Simulation summary

formula  space group  theory  remark  magnetic moment [μB per formula unit]
Na2YIO6  P21/c  r2SCAN  -  0.00
monoclinic Pt3Co4Ni  Pm, #6  SOGGA  another spin order may be lower  8.80
FeSc2O4  I41/amd  r2SCAN+U  -  0.00
cubic V3WNi2C  Fd-3m, #227  PBE  -  0.00
MnCo4In3  C2/m  r2SCAN  another spin order may be lower  7.37
monoclinic Ba2LaC10O3  P21/c, #14  r2SCAN  -  0.00
Cu11Zn4GeSe16  R3m  r2SCAN  -  0.00
monoclinic FePdF5  P21/c, #14  r2SCAN  the magnetic order is undecided  0.00
orthorhombic CaZnVO4  Imma, #74  PBEsol+SOC  another spin order may be lower  1.00
hexagonal Na3Li5CrO6  P63cm, #185  r2SCAN  another spin order may be lower  2.00
orthorhombic ScZrIn2  Cmmm, #65  r2SCAN  -  0.00
orthorhombic MoInO4  Cmmm, #65  GAM  -  1.00